First-principles data

Hg2CuTi-type AlNiMn2 by r2SCAN => permittivity at 633 nm (ε1) 5.3, permittivity at 633 nm (ε2) 14
monoclinic Cu3Pt4Ti2 [C2/m, #12] by r2SCAN => permittivity at 633 nm (ε1) 4.1, permittivity at 633 nm (ε2) 31
monoclinic Mo4WNb [C2/m, #12] by r2SCAN => permittivity at 633 nm (ε1) -1.6, permittivity at 633 nm (ε2) 28
Ca3Pt7Al2 [R-3m] by r2SCAN => permittivity at 633 nm (ε1) -3.6, permittivity at 633 nm (ε2) 20
tetragonal Zn5Cu4Hf [P4/mmm, #123] by r2SCAN => permittivity at 633 nm (ε1) -13, permittivity at 633 nm (ε2) 6.1
orthorhombic Zr3SiN [Cmcm, #63] by r2SCAN => permittivity at 633 nm (ε1) 2.4, permittivity at 633 nm (ε2) 16
tetragonal InIr4Y2Si3 [P-4m2, #115] by r2SCAN => permittivity at 633 nm (ε1) 0.54, permittivity at 633 nm (ε2) 17
tetragonal Ru4DyB4 [I41/acd, #142] by r2SCAN => permittivity at 633 nm (ε1) 6.1, permittivity at 633 nm (ε2) 29
La2FeGa6 [Fm-3m] by r2SCAN => permittivity at 633 nm (ε1) 0.16, permittivity at 633 nm (ε2) 27
rhombohedral AuPd2W [R-3m, #166] by r2SCAN => permittivity at 633 nm (ε1) -8.0, permittivity at 633 nm (ε2) 21
monoclinic AlZn11Y [C2/m, #12] by r2SCAN => permittivity at 633 nm (ε1) -3.5, permittivity at 633 nm (ε2) 46
tetragonal Co5Mn2Ti [I4/mmm, #139] by r2SCAN => permittivity at 633 nm (ε1) 0.40, permittivity at 633 nm (ε2) 22
tetragonal Zn4AuCu5 [P4/mmm, #123] by r2SCAN => permittivity at 633 nm (ε1) -17, permittivity at 633 nm (ε2) 3.6
hexagonal Ga3Ru2Mg3 [P-62m, #189] by r2SCAN => permittivity at 633 nm (ε1) -2.0, permittivity at 633 nm (ε2) 16
tetragonal MoNb3 [P4/mmm, #123] by r2SCAN => permittivity at 633 nm (ε1) -2.4, permittivity at 633 nm (ε2) 23
orthorhombic AlCuY2 [Amm2, #38] by r2SCAN => permittivity at 633 nm (ε1) -7.4, permittivity at 633 nm (ε2) 13
monoclinic Bi2RbF8 [C2/m, #12] by r2SCAN => permittivity at 633 nm (ε1) 2.6, permittivity at 633 nm (ε2) 0.31
ZrBe5 [P6/mmm] by r2SCAN => permittivity at 633 nm (ε1) 5.5, permittivity at 633 nm (ε2) 18
hexagonal Ir3Zr5 [P63/mcm, #193] by r2SCAN => permittivity at 633 nm (ε1) -1.2, permittivity at 633 nm (ε2) 27
tetragonal ZrSc2La [P4/mmm, #123] by r2SCAN => permittivity at 633 nm (ε1) -8.2, permittivity at 633 nm (ε2) 23
tetragonal Ni3Co2 [I4/mmm, #139] by r2SCAN => permittivity at 633 nm (ε1) -9.4, permittivity at 633 nm (ε2) 24
tetragonal InPdZrSc [P4mm, #99] by r2SCAN => permittivity at 633 nm (ε1) 0.56, permittivity at 633 nm (ε2) 19
orthorhombic Bi2Sn9Ba3 [Immm, #71] by r2SCAN => permittivity at 633 nm (ε1) -5.7, permittivity at 633 nm (ε2) 29
tetragonal InPr2Ge2 [P4/mbm, #127] by r2SCAN => permittivity at 633 nm (ε1) 3.8, permittivity at 633 nm (ε2) 26
tetragonal RhNi2Mn [P4/mmm, #123] by r2SCAN => permittivity at 633 nm (ε1) 0.65, permittivity at 633 nm (ε2) 22
cubic PtBiTe [P213, #198] by r²SCAN+rVV10 => permittivity at 633 nm (ε1) 5.1, permittivity at 633 nm (ε2) 25
tetragonal Ga4MgLa5 [P4/mmm, #123] by r2SCAN => permittivity at 633 nm (ε1) -3.9, permittivity at 633 nm (ε2) 23
cubic IrCoTiHf [F-43m, #216] by r2SCAN => permittivity at 633 nm (ε1) 9.3, permittivity at 633 nm (ε2) 14
tetragonal Ag4As [I4/m, #87] by r2SCAN => permittivity at 633 nm (ε1) -5.6, permittivity at 633 nm (ε2) 21
tetragonal Rh4LaCaGe4 [P4/mmm, #123] by r2SCAN => permittivity at 633 nm (ε1) 0.24, permittivity at 633 nm (ε2) 15
MnPtSb [F-43m] by r2SCAN => permittivity at 633 nm (ε1) 6.1, permittivity at 633 nm (ε2) 4.8
orthorhombic RuErSi [Pnma, #62] by r2SCAN => permittivity at 633 nm (ε1) 4.2, permittivity at 633 nm (ε2) 18